Within r2SCAN, tetragonal Ca2Zn3Ga5 [P-4m2, tetragonal] is found to have an E_hull of 33 meV per atom, a cohesive energy per atom of 2.67 eV atom⁻¹, a D(EF) of 0.30 per eV per atom, a bare Sommerfeld coefficient of 7.0 mJ/(mol K²) and a ρ of 5.46 g/cc. orthorhombic RaNp2F11 [Ibam, orthorhombic] was studied in r²SCAN+U, where its E_hull equals 0.0 meV per atom, its D(EF) equals 0.75 per eV per atom, its bare Sommerfeld coefficient equals 24.6 mJ/(mol K²), its ρ equals 5.25 g/cc and its DOS at the Fermi level (SOC included) equals 0.75 per eV per atom. Within r2SCAN, MgPd9Sb2 [P4/mmm] is found to have an E_hull of 12 meV per atom, a cohesive energy per atom of 4.08 eV atom⁻¹, a D(EF) of 0.23 per eV per atom, a bare Sommerfeld coefficient of 6.5 mJ/(mol K²), a ρ of 10.68 g/cc and a formation enthalpy with spin-orbit coupling of -0.428 eV atom⁻¹. orthorhombic Y4Rh3Ga [Pmm2, orthorhombic] was studied in r2SCAN, where its E_hull equals 48 meV per atom, its cohesive energy per atom equals 5.25 eV atom⁻¹, its D(EF) equals 0.66 per eV per atom, its bare Sommerfeld coefficient equals 12.48 mJ/(mol K²) and its ρ equals 7.00 g/cc. Within r2SCAN, monoclinic Rh2Pd3Pt2 [C2/m, monoclinic] is found to have an E_hull of 36 meV per atom, a cohesive energy per atom of 4.93 eV atom⁻¹, a D(EF) of 1.00 per eV per atom, a bare Sommerfeld coefficient of 16.59 mJ/(mol K²), a ρ of 14.64 g/cc and a formation enthalpy with spin-orbit coupling of 0.007 eV atom⁻¹. Within r2SCAN, monoclinic NiCu4Zn3 [C2/m, monoclinic] is found to have an E_hull of 58 meV per atom, a cohesive energy per atom of 3.15 eV atom⁻¹, a D(EF) of 0.31 per eV per atom, a bare Sommerfeld coefficient of 5.84 mJ/(mol K²) and a ρ of 8.81 g/cc. Mg6FeGa2 [P-62m] was studied in r2SCAN, where its E_hull equals 111 meV per atom, its cohesive energy per atom equals 2.29 eV atom⁻¹, its D(EF) equals 0.39 per eV per atom, its bare Sommerfeld coefficient equals 8.19 mJ/(mol K²) and its ρ equals 3.32 g/cc. rhombohedral Mg2ZrZn9 [R-3m, rhombohedral] was studied in r2SCAN, where its E_hull equals 47 meV per atom, its cohesive energy per atom equals 2.03 eV atom⁻¹, its D(EF) equals 0.40 per eV per atom, its bare Sommerfeld coefficient equals 11.3 mJ/(mol K²) and its ρ equals 6.43 g/cc. tetragonal Ni9Al2As [P4/mmm, tetragonal] was studied in r2SCAN, where its E_hull equals 17 meV per atom, its cohesive energy per atom equals 4.67 eV atom⁻¹, its D(EF) equals 0.48 per eV per atom, its bare Sommerfeld coefficient equals 13.7 mJ/(mol K²) and its ρ equals 8.26 g/cc. tetragonal TaNi15Cu4 [P4/mmm, tetragonal] was studied in r2SCAN, where its E_hull equals 44 meV per atom, its cohesive energy per atom equals 4.69 eV atom⁻¹, its D(EF) equals 0.73 per eV per atom, its bare Sommerfeld coefficient equals 34.4 mJ/(mol K²), its ρ equals 9.96 g/cc and its formation enthalpy with spin-orbit coupling equals -0.026 eV atom⁻¹. Within r2SCAN, Zr3SiSe3 [I4132] is found to have an E_hull of 29 meV per atom, a cohesive energy per atom of 5.58 eV atom⁻¹, a D(EF) of 0.37 per eV per atom, a bare Sommerfeld coefficient of 6.09 mJ/(mol K²) and a ρ of 5.70 g/cc. Within r2SCAN, KSrF4 [I41/amd] is found to have an E_hull of 96 meV per atom, a cohesive energy per atom of 4.07 eV atom⁻¹, a D(EF) of 0.22 per eV per atom, a bare Sommerfeld coefficient of 3.12 mJ/(mol K²) and a ρ of 3.27 g/cc. Within r2SCAN, monoclinic Ba2RhRuO6 [C2/m, monoclinic] is found to have an E_hull of 45 meV per atom, a cohesive energy per atom of 5.22 eV atom⁻¹, a D(EF) of 0.10 per eV per atom, a bare Sommerfeld coefficient of 2.3 mJ/(mol K²) and a ρ of 7.35 g/cc. hexagonal ZrZn2 [P63/mmc, hexagonal] was studied in r2SCAN, where its E_hull equals 15 meV per atom, its cohesive energy per atom equals 3.24 eV atom⁻¹, its D(EF) equals 0.26 per eV per atom, its bare Sommerfeld coefficient equals 1.80 mJ/(mol K²) and its ρ equals 7.20 g/cc. In experiments on ZrZn2 (cubic, Fd-3m), the density is 7.16 g/cm³. In experiments on ZrZn2 (phase not stated), the Sommerfeld coefficient is 39.9 mJ/(mol K²) (polycrystal, annealed sputtered material, possible ZrZn3 second phase, ac calorimetry). tetragonal SrZrRh [P4/nmm, tetragonal] was studied in r2SCAN, where its E_hull equals 103 meV per atom, its cohesive energy per atom equals 4.79 eV atom⁻¹, its D(EF) equals 1.07 per eV per atom, its bare Sommerfeld coefficient equals 7.59 mJ/(mol K²) and its ρ equals 5.77 g/cc. Within r2SCAN, ZrAgAl2 [P4/mmm] is found to have an E_hull of 68 meV per atom, a cohesive energy per atom of 4.32 eV atom⁻¹, a D(EF) of 0.34 per eV per atom, a bare Sommerfeld coefficient of 3.24 mJ/(mol K²) and a ρ of 5.95 g/cc. Within r²SCAN+rVV10, monoclinic Fr2KCu2Cl6 [C2/m, monoclinic] is found to have an E_hull of 40 meV per atom, a D(EF) of 0.67 per eV per atom, a bare Sommerfeld coefficient of 17.4 mJ/(mol K²), a ρ of 3.94 g/cc and a formation enthalpy with spin-orbit coupling of -1.574 eV atom⁻¹. Within r2SCAN, orthorhombic Nb5VRu6 [Immm, orthorhombic] is found to have an E_hull of 2 meV per atom, a cohesive energy per atom of 6.53 eV atom⁻¹, a D(EF) of 0.62 per eV per atom, a bare Sommerfeld coefficient of 17.4 mJ/(mol K²) and a ρ of 10.12 g/cc. Sr3Ni2Rh7 [R-3m] was studied in r2SCAN, where its E_hull equals 23 meV per atom, its cohesive energy per atom equals 4.58 eV atom⁻¹, its D(EF) equals 0.84 per eV per atom, its bare Sommerfeld coefficient equals 23.8 mJ/(mol K²) and its ρ equals 8.65 g/cc. Within r2SCAN, tetragonal LaIrPN [P4/nmm, tetragonal] is found to have an E_hull of 0.0 meV per atom, a cohesive energy per atom of 6.10 eV atom⁻¹, a D(EF) of 0.21 per eV per atom, a bare Sommerfeld coefficient of 1.96 mJ/(mol K²), a ρ of 9.83 g/cc and a formation enthalpy with spin-orbit coupling of -1.282 eV atom⁻¹. cubic TiFe2Ir [F-43m, cubic] was studied in r2SCAN, where its E_hull equals 51 meV per atom, its cohesive energy per atom equals 5.71 eV atom⁻¹, its D(EF) equals 0.34 per eV per atom, its bare Sommerfeld coefficient equals 3.24 mJ/(mol K²), its ρ equals 10.91 g/cc and its formation enthalpy with spin-orbit coupling equals -0.427 eV atom⁻¹. Within r2SCAN, tetragonal NbCoRh2 [P4/mmm, tetragonal] is found to have an E_hull of 14 meV per atom, a cohesive energy per atom of 5.90 eV atom⁻¹, a D(EF) of 0.39 per eV per atom, a bare Sommerfeld coefficient of 3.68 mJ/(mol K²) and a ρ of 10.7 g/cc. tetragonal AmMo2Si2C [P4/mmm, tetragonal] was studied in r2SCAN, where its E_hull equals 0.0 meV per atom, its cohesive energy per atom equals 5.50 eV atom⁻¹, its D(EF) equals 0.48 per eV per atom, its bare Sommerfeld coefficient equals 6.72 mJ/(mol K²), its ρ equals 8.81 g/cc and its formation enthalpy with spin-orbit coupling equals -0.430 eV atom⁻¹. Within r2SCAN, monoclinic Sc6GeTe2Se3 [C2/m, monoclinic] is found to have an E_hull of 36 meV per atom, a cohesive energy per atom of 4.88 eV atom⁻¹, a D(EF) of 0.49 per eV per atom, a bare Sommerfeld coefficient of 13.9 mJ/(mol K²), a ρ of 5.19 g/cc and a formation enthalpy with spin-orbit coupling of -1.524 eV atom⁻¹. triclinic ZnGa7Al4 [P-1, triclinic] was studied in r2SCAN, where its E_hull equals 111 meV per atom, its cohesive energy per atom equals 2.87 eV atom⁻¹, its D(EF) equals 0.36 per eV per atom, its bare Sommerfeld coefficient equals 10.3 mJ/(mol K²) and its ρ equals 5.49 g/cc. Ag6AuGa [P4/mmm] was studied in r2SCAN, where its E_hull equals 39 meV per atom, its cohesive energy per atom equals 2.95 eV atom⁻¹, its D(EF) equals 0.25 per eV per atom, its bare Sommerfeld coefficient equals 4.64 mJ/(mol K²), its ρ equals 11.07 g/cc and its formation enthalpy with spin-orbit coupling equals -0.019 eV atom⁻¹. tetragonal YCo4 [I4/mmm, tetragonal] was studied in r2SCAN, where its E_hull equals 57 meV per atom, its cohesive energy per atom equals 4.66 eV atom⁻¹, its D(EF) equals 0.66 per eV per atom, its bare Sommerfeld coefficient equals 7.80 mJ/(mol K²) and its ρ equals 7.28 g/cc. Y6Rh2S [P21/c] was studied in r2SCAN, where its E_hull equals 60 meV per atom, its cohesive energy per atom equals 5.19 eV atom⁻¹, its D(EF) equals 0.91 per eV per atom, its bare Sommerfeld coefficient equals 19.35 mJ/(mol K²) and its ρ equals 5.48 g/cc. Within r2SCAN, Y2ScZnN [P4/mmm] is found to have an E_hull of 63 meV per atom, a cohesive energy per atom of 4.68 eV atom⁻¹, a D(EF) of 0.75 per eV per atom, a bare Sommerfeld coefficient of 8.85 mJ/(mol K²) and a ρ of 5.00 g/cc. tetragonal TiPd2Pt [P4/mmm, tetragonal] was studied in r2SCAN, where its E_hull equals 12 meV per atom, its cohesive energy per atom equals 5.40 eV atom⁻¹, its D(EF) equals 0.22 per eV per atom, its bare Sommerfeld coefficient equals 2.08 mJ/(mol K²), its ρ equals 12.75 g/cc and its formation enthalpy with spin-orbit coupling equals -0.754 eV atom⁻¹. Within r2SCAN, orthorhombic Zr3Cu8 [Pnma, orthorhombic] is found to have an E_hull of 0.0 meV per atom, a cohesive energy per atom of 4.57 eV atom⁻¹, a D(EF) of 0.59 per eV per atom, a bare Sommerfeld coefficient of 15.3 mJ/(mol K²) and a ρ of 8.23 g/cc. Within r2SCAN, Fe2CoRhN [P4/mmm] is found to have an E_hull of 76 meV per atom, a cohesive energy per atom of 4.97 eV atom⁻¹, a D(EF) of 0.54 per eV per atom, a bare Sommerfeld coefficient of 6.40 mJ/(mol K²) and a ρ of 8.59 g/cc.